DFT results

Q: What does DFT (LDA) give for B2 NbRu?
A: The DOS within ~0.2 eV of EF is 1.546 states/eV per atom and the ⟨vF⟩ is 3.375 10⁵ m/s.

Q: What does DFT-r2SCAN give for NiCuAg₃ (Cm) (8 GPa)?
A: The DOS within ~0.2 eV of EF is 0.391 states/eV per atom.

Q: What does MGGAC give for In₂GeSTe₂ (P3m1)?
A: The DOS within ~0.2 eV of EF is 0.226 states/eV per atom.

Task: estimate the N12 result for Pb₂BeSnTe₄ (P2/m).
Answer: DOS within ~0.2 eV of EF 0.089 states/eV per atom

Task: estimate the optB88-vdW result for TiWPtSi₃ (Amm2).
Answer: DOS within ~0.2 eV of EF 0.576 states/eV per atom

Task: estimate the DFT-r2SCAN result for Mg3La3Pt2Pd (P-62m) (+1% biaxial strain in the (0001) plane).
Answer: DOS within ~0.2 eV of EF 0.724 states/eV per atom, total energy per atom referenced to zero strain 1.179 meV/atom and half-trace of the in-plane stress tensor (compression negative) 0.721 GPa

Task: estimate the DFT-PBEsol result for HfSb2 (I4/mcm).
Answer: DOS within ~0.2 eV of EF 0.235 states/eV per atom, isotropic shear modulus μ (Hill approximation) 55.06 GPa, VRH-averaged elastic modulus E 139.5 GPa, elastic stiffness constant C11 192.5 GPa, elastic stiffness constant C12 56.81 GPa and elastic stiffness constant C13 65.23 GPa

Q: What does HSE03 give for SrMg₂Zn₆ (Immm)?
A: The DOS within ~0.2 eV of EF is 0.348 states/eV per atom.